ZrKCsS3 [C2/c, monoclinic], chromium-on-zirconium substitution / r²SCAN+rVV10 with HSE06 band edges (remark: further charges may be stable) / (2+/0) defect level above the top of the valence band 0.55 eV / (2+/0) defect level below the bottom of the conduction band 2.45 eV / (0/−) defect level above the top of the valence band 1.75 eV / (0/−) defect level below the bottom of the conduction band 1.25 eV / (−/2−) defect level above the top of the valence band 2.78 eV / (−/2−) defect level below the bottom of the conduction band 0.22 eV
In2Sc4O9 [P-3c1, trigonal], tin-on-indium substitution / HSE / (+/−) defect level above the top of the valence band 4.36 eV / (+/−) defect level below the bottom of the conduction band 1.07 eV